Calculated properties

Task: estimate the PBEsol result for Cu2PdSn [P4/mmm].
Answer: bulk elastic modulus 149 GPa